Computed values

| Formula | Symmetry | System | Functional | Remark | Result |
|---|---|---|---|---|---|
| Sc2PdS | Cmcm | - | r²SCAN | - | free-carrier plasma energy without interband screening 3.90 eV; minimum unscreened ħω_p over polarizations 1.83 eV; ħω of the lowest plasmon 11.70 eV; negative of the ratio of the real to the imaginary part of the permittivity at 633 nm 0.13; solar absorptance of an opaque sample 48 %; VLT (10 nm film) 45 % |
| CaPt3B | P4mm | - | SCAN | - | density of states within about 0.2 eV of the Fermi energy 0.330 states/eV per atom |
| Cs3PaSe3 | C2/m | - | r2SCAN+rVV10 | - | formation energy per atom -1.4 eV atom⁻¹ |
| GeAsSe | C2/m | at 300 K | r2SCAN+rVV10 | - | 50% thermal conductivity accumulation frequency 54 cm-1; 90% thermal conductivity accumulation frequency 108 cm-1 |
| rhombohedral BaTiO3 | R3m | F on O's site | r2SCAN with HSE06 band edges | further charges may be stable | donor level (+1/0) above E_v 3.52 eV |
| LiZrIrSn | F-43m | - | r²SCAN | - | volume 17 A^3/atom |
| RbAgAu2S2 | C2/m | - | r2SCAN+rVV10 | - | single-crystal elastic constant C44 10.6 GPa; single-crystal elastic constant C55 15.2 GPa; single-crystal elastic constant C66 8.4 GPa; single-crystal elastic constant C15 -9.6 GPa; single-crystal elastic constant C25 5.1 GPa; single-crystal elastic constant C35 1.2 GPa |
| LaTaON2 | Pmc21 | - | r²SCAN | - | ω_max 952 cm-1; highest zone-centre LO frequency 952 cm-1; average phonon wavenumber 327 cm-1; Debye temperature θ_D from the average phonon frequency 627 K; width of the largest phonon bandgap 0 cm-1; ZPE 60.8 meV atom⁻¹ |
| Pm-3m Ni3Si(100) deposited on C2/m Y2Si2O7(110) | - | - | r2SCAN+rVV10 | - | minimum interfacial distance 1.92 Å; interface dipole barrier 1.55 eV |
| Pd12Pt5Au | C2/m | - | r²SCAN | - | shortest Pd–Pd bond length 2.73 Å; shortest Pt–Pt bond length 2.75 Å; d_NN(Pd–Pt) 2.76 Å; d_NN(Pd–Au) 2.79 Å |
| CrVO3 | P-1 | - | r2SCAN+U | - | Weiss constant θ -74 K |
| Na2FeF6 | I4/mmm | - | r2SCAN+U | - | first-order pressure coefficient of the electronic gap -35.2 meV/GPa; computed volume deformation potential of the band gap a_V 1.13 eV; computed change in the smallest direct energy gap per unit volumetric strain 1.10 eV; fractional change in magnetic moment per fractional change in volume 0.03; bulk modulus of elasticity 32.3 GPa |
| Y3Sb2S | Immm | - | r2SCAN+rVV10 | - | interband part of Im ε(ω) at a photon energy of 3 eV 9.4; interband part of Im ε(ω) at a photon energy of 5 eV 8.5 |
| NbW2MoB4 | Amm2 | - | GGA-PBEsol | - | formation energy per atom -0.6 eV atom⁻¹ |
| zinc-blende ZnSe | - | N_Se–Li_Zn complex | r²SCAN | - | binding energy E_b (> 0 is attractive) for Li_Zn⁻¹ + N_Se⁻¹ -> (Li_Zn-N_Se)⁻² -0.58 eV |
| SrPtAuBi2 | P21/m | - | r2SCAN+rVV10 | - | real part ε_1 of the complex permittivity for 633 nm light -1.1; dielectric loss factor ε″ at 633 nm wavelength 16 |